{"formula": "SrRu2O6", "sg": "P-31m, no. 162", "case": "+1.6% equibiaxial strain in (10-10)", "xc": "HISS", "remark": "doubtful: the cells may differ in a second way, such as a distortion that only some of them made, so their differences needn't come from the stated change", "energy relative to the unstrained cell [meV/atom]": -52.26, "mean in-plane stress, positive in tension [GPa]": 0.335}
{"formula": "HgInGaSe4", "sg": "I-4, no. 82", "xc": "r2SCAN+rVV10", "nearest neighbours (Ga–Se) [Å]": 2.42, "nearest neighbours (In–Se) [Å]": 2.61, "nearest neighbours (Hg–Se) [Å]": 2.67}
{"formula": "Cs2Rb2ZnBi2", "sg": "R-3m, no. 166", "case": "300 K", "xc": "r2SCAN+rVV10", "lattice thermal conductivity within one 100 nm grain (a) [W/(m K)]": 0.39, "lattice thermal conductivity within one 100 nm grain (b) [W/(m K)]": 0.39, "lattice thermal conductivity within one 100 nm grain (c) [W/(m K)]": 0.38}
{"formula": "ordered LiTe0.5S1.5(001)", "sg": "P21/c, no. 14", "case": "film thickness 3.8 Å", "xc": "sX-LDA", "surface electron affinity [eV]": 4.02}
{"formula": "AgSnF3", "sg": "P1, no. 1", "xc": "DFT-PBEsol", "calculated smallest direct gap [eV]": 2.134}
{"formula": "Sc6PtAl5", "sg": "Cmmm", "xc": "DFT-r2SCAN", "volume [Å³ per atom]": 19.0}
{"formula": "KNaSe5", "sg": "Cm", "xc": "r2SCAN+rVV10 shifted to the HSE06 gap", "refractive index at 589 nm (nearly perpendicular to the bc plane)": 3.21, "refractive index at 589 nm (along b)": 4.26, "refractive index at 589 nm (at 4° from c)": 4.46}
{"formula": "Ni2MoGe3", "sg": "Pmc21, no. 26", "xc": "DFT-r2SCAN", "density of states within about 0.4 eV of the Fermi level [states/eV per atom]": 0.297}
{"formula": "AuAlF6", "sg": "R-3", "xc": "DFT-HSE06", "remark": "doubtful: the result may have an error that comes from the set-up or the analysis; without LO-TO splitting", "top optical phonon [cm⁻¹]": 638}
{"formula": "PbMgHgF6", "sg": "P-31c, no. 163", "xc": "DFT-r2SCAN", "distance to the next valence band [eV]": 0.35}
{"formula": "ScCo2Ga4", "sg": "R-3m, no. 166", "xc": "optB88-vdW", "remark": "doubtful: it includes the strain energy of another functional's geometry", "energy of formation [eV per atom]": -0.34}
{"formula": "CuZr2Se4", "sg": "Fd-3m, no. 227", "xc": "DFT-r2SCAN", "mean Bader charge (Cu) [e]": 0.48, "mean Bader charge (Zr) [e]": 1.93, "mean Bader charge (Se) [e]": -1.09}
{"formula": "AgCuZnGeTe4", "sg": "I-4, no. 82", "case": "carriers: electrons", "xc": "DFT-HSE06", "electron mass in HSE06, in the lightest direction [mₑ]": 0.28, "electron mass in HSE06, in the heaviest direction [mₑ]": 0.28, "assured density-of-states mass of the electrons in HSE06 [mₑ]": 0.10, "complexity factor of the electrons in HSE06": 2.1, "assured complexity factor of the electrons in HSE06": 0.8, "least vertical distance from the electrons' band to the next, near its edge, in HSE06 [eV]": 1.38}
{"formula": "Ba2Ag3ZnBi4", "sg": "P-4m2, no. 115", "xc": "r2SCAN+rVV10", "states at the Fermi level per eV per atom of its element (Ba 5d)": 0.10, "states at the Fermi level per eV per atom of its element (Ag 4d)": 0.028, "states at the Fermi level per eV per atom of its element (Zn 3d)": 0.002, "states at the Fermi level per eV per atom of its element (Bi 6s)": 0.018, "states at the Fermi level per eV per atom of its element (Bi 6p)": 0.23}
{"formula": "Sc2Pt2Ga", "sg": "Immm, no. 71", "xc": "DFT-r2SCAN", "electrons per atom (filled shells, Sc 3d)": 1.7, "band centre from the Fermi level (filled shells, Sc 3d) [eV]": -2.59, "electrons per atom (filled shells, Pt 5d)": 8.9, "band centre from the Fermi level (filled shells, Pt 5d) [eV]": -4.12, "electrons per atom (filled shells, Ga 4s)": 1.3, "band centre from the Fermi level (filled shells, Ga 4s) [eV]": -7.17}
{"formula": "skutterudite YRu4P12", "case": "XPS P 2p signal, reference: CoP, in space group 62", "xc": "DFT-r2SCAN", "binding energy from the Fermi level [eV]": 128.39, "binding energy shift [eV]": -1.11, "initial state part of the shift [eV]": -1.20, "screening part of the shift [eV]": 0.08}
{"formula": "Ti3SnC", "sg": "Pm-3m, no. 221", "xc": "DFT-r2SCAN", "lattice constant a [Å]": 4.230, "density [g/cm³]": 6.020, "mean distance to the nearest neighbour [Å]": 2.290, "mean distance from Sn to its 12 nearest neighbours [Å]": 2.991}
{"formula": "Mo3As4", "sg": "P63/m", "xc": "r2SCAN+rVV10", "volume [Å³ per atom]": 19.4}
{"formula": "PbAg2SiS3Se", "sg": "P1, no. 1", "xc": "DFT-r2SCAN", "lowest optical phonon at the zone centre (negative if imaginary) [cm⁻¹]": 32.65}
{"formula": "Mg2Rh5PdB2", "sg": "P4/mbm, no. 127", "xc": "DFT-r2SCAN", "states at the Fermi level [per eV per atom]": 0.64}
{"formula": "Cd2Be3S3Se2", "sg": "Imm2, no. 44", "xc": "DFT-r2SCAN", "remark": "doubtful", "hole mass (harmonic mean over directions) [m_e]": 0.472}
{"formula": "Al6C3N2", "sg": "R-3m, no. 166", "xc": "DFT-r2SCAN", "bulk modulus [GPa]": 182}
{"formula": "LiSc2Te3", "sg": "Immm", "xc": "r2SCAN+rVV10", "energy of formation [eV per atom]": -1.36}
{"formula": "Hg2NiTeO6", "sg": "R-3, no. 148", "case": "Al_Hg, on 1 of 8 sublattice sites", "xc": "DFT-r2SCAN", "remark": "not the ground state; doubtful: the moment doesn't fit the electron count, so bands are partly filled on this k-mesh", "net spin moment of the cell [μB]": 7.79, "largest spin moment on one atom [μB]": 1.679}